Simulation summary

formula  space group  system  functional  result
Cr3C  Pnma  dilute Sc solute on Cr's site  r2SCAN meta-GGA  solution energy referenced to the solute chemical potential at saturation 1.82 eV; ΔV on adding the solute 6.3 Å³ per solute atom
tetragonal Pt12PdV3  P4/mmm  -  r2SCAN meta-GGA  stiffness coefficient c11 354 GPa; stiffness coefficient c12 203 GPa; stiffness coefficient c13 197 GPa; stiffness coefficient c33 352 GPa; stiffness coefficient c44 112 GPa; stiffness coefficient c66 136 GPa
orthorhombic Mn2ScB6  Immm  -  DFT (PBEsol)  density of states within about 0.2 eV of the Fermi energy 0.395 states/eV per atom; spin polarization around the Fermi energy 22.94 %; maximum spin magnetic moment on a single atom 0.506 μ_B
orthorhombic Ga5Ag2Mg  Pbam  -  r2SCAN meta-GGA  plasma frequency ω_p 7.06 eV; RMS Fermi velocity 10.4 ×10⁵ m/s; ρλ 11.0 ×10⁻¹⁶ Ω m²; minimum unscreened plasma frequency 6.29 eV; maximum plasma energy ħω_p 7.83 eV; ρλ along the most favorable axis 9.14 ×10⁻¹⁶ Ω m²
tetragonal Sn2Rh2Mg  P4/mbm  -  r2SCAN meta-GGA  mean imaginary part of the interband dielectric function from 800 to 2500 nm 29
orthorhombic Mn4Fe8Ru2Si4Bi5  Cmmm  -  r2SCAN meta-GGA  cell volume per atom 16 A^3/atom
monoclinic Al7GaN7As  Pm  Vac_Al (q = 0) center (site 1 of 7), supercell of 32 atoms  r2SCAN meta-GGA  mean outward relaxation of the nearest neighbours around the defect 0.301 Å; maximum displacement of a host atom from its unrelaxed position 0.316 Å
SrNbO2N  Ima2  electrons  r2SCAN + SOC  thermoelectric power at 900 K and a carrier density of 1e+18 cm⁻³ -626 uV/K; thermoelectric power at 900 K and a carrier density of 1e+19 cm⁻³ -430 uV/K; thermoelectric power at 900 K and a carrier density of 1e+20 cm⁻³ -250 uV/K; thermoelectric power at 900 K and a carrier density of 1e+21 cm⁻³ -140 uV/K
tetragonal RuNdSi  P4/nmm  -  r2SCAN meta-GGA  bulk modulus B 85 GPa
Ba2LaRuO6  C2/m  -  r2SCAN meta-GGA  root-mean-square displacement of ruthenium atoms along a at 298 K 0.061 Å; b-axis RMS displacement of Ru at 298 K 0.059 Å; root-mean-square displacement of ruthenium along the c axis at 298 K 0.058 Å; root-mean-square displacement of oxygen atoms along a at 298 K 0.114 Å; b-axis RMS displacement of O at 298 K 0.121 Å; root-mean-square displacement of oxygen along the c axis at 298 K 0.112 Å
valentinite (Sb2O3)  -  (010)-oriented surface, O termination above Sb  r2SCAN meta-GGA  surface LUMO depth below the bulk conduction band minimum 0.11 eV; scalar surface stress ½ Tr f (positive if tensile) -0.4 N/m
GdFeTeO6  P-31c  -  r2SCAN+U  minimum Te–O interatomic distance 1.93 Å; minimum Fe–O interatomic distance 2.02 Å; minimum Gd–O interatomic distance 2.34 Å